First-principles data

Si2B11O10S7 [P-3, No. 147]
functional: r2SCAN
unit cell volume (Z = 2): 826.2 Å³
volume per atom: 13.77 Å³

Al3NTe3 [Imm2, No. 44]
functional: r²SCAN+rVV10
unit cell volume (140 atoms): 3521 Å³
volume per atom: 25.15 Å³

AgCd2InSe4 [I-42m]
functional: B3PW91
unit cell volume (Z = 2): 461.5 Å³

TaVPd2 [P4mm]
functional: r²SCAN+rVV10
unit cell volume (Z = 1): 60.46 Å³